Task: estimate the PBEsol+DMFT result for tetragonal Mo2CrNiN in P4/mmm, tetragonal (cell parameters taken from Mo2CrPtN).
Answer: electronic heat capacity coefficient γ 20.865 mJ/(mol K²)

Q: What does PBEsol+DMFT give for L21 GdPd2In?
A: The electronic heat capacity coefficient γ is 5.548 mJ/(mol K²).

Task: estimate the PBEsol+DMFT result for C49 TiSi2 in Cmcm.
Answer: electronic heat capacity coefficient γ 1.800 mJ/(mol K²)
Experimentally, TiSi2 (face-centred orthorhombic, Fddd) has a Sommerfeld coefficient of 3.36 mJ/(mol K²) (single crystal, low-temperature heat capacity).

Task: estimate the PBEsol+DMFT result for WC-type VC.
Answer: electronic heat capacity coefficient γ 7.314 mJ/(mol K²)
Experimentally, VC (Fm-3m) has a Sommerfeld coefficient of 3.14 mJ/(mol K²) (nearly stoichiometric composition).

Task: estimate the PBEsol+DMFT result for hexagonal NbS in P-6m2, hexagonal.
Answer: electronic heat capacity coefficient γ 3.452 mJ/(mol K²)

Q: What does PBEsol+DMFT give for Ti5MoSi2 in P-4m2?
A: The electronic heat capacity coefficient γ is 28.312 mJ/(mol K²).

Q: What does PBEsol+DMFT give for a (0001) film of Cr2Mn (about 12 Å thick ({111} on the underlying cubic axes), with Mo for the outermost Cr)?
A: The electronic heat capacity coefficient γ is 19.800 mJ/(mol K²).

Q: What does PBEsol+DMFT give for the tetragonal V4AgS8 (0 0 1) surface in I-4m2, tetragonal (4.8 Å thick film)?
A: The electronic heat capacity coefficient γ is 152.5 mJ/(mol K²).

Q: What does PBEsol+DMFT give for orthorhombic NbGe in Immm, orthorhombic?
A: The electronic heat capacity coefficient γ is 1.424 mJ/(mol K²).

Task: estimate the PBEsol+DMFT result for Y2Co3Ge in R-3m.
Answer: electronic heat capacity coefficient γ 21.012 mJ/(mol K²)

Task: estimate the PBEsol+DMFT result for tetragonal Fe5Si7 in I4mm, tetragonal.
Answer: electronic heat capacity coefficient γ 52.70 mJ/(mol K²)

Q: What does PBEsol+DMFT give for tetragonal CrSi2 in P4/mmm, tetragonal (remark: not the ground state)?
A: The electronic heat capacity coefficient γ is 20.715 mJ/(mol K²).